DFT results

NiAsSe [P213] was studied in r²SCAN, where its T_c (μ* = 0.10) equals 0.00 K and its T_c (μ* = 0.16) equals 0.00 K.
YRu2P2 [I4/mmm] was studied in r²SCAN, where its T_c (μ* = 0.10) equals 0.93 K and its T_c (μ* = 0.16) equals 0.12 K.